formula, symmetry, functional, remark, result
Rb2AgCuF6, I4/mmm, DFT-r2SCAN, -, cell volume 303.2 Å³; number of atoms in the cell 20
CaIO6Tl, No. 149, DFT-HSE06, -, cell volume 127.1 Å³; number of formula units Z 1
CrO6OsSr2, No. 87, DFT-r2SCAN, -, cell volume (20 atoms) 237.2 Å³
Mn2O7V2, No. 12, DFT-PBEsol, doubtful: this method may have relaxed the cell to another structure than the given one, cell volume 264.4 Å³; number of atoms in the cell 22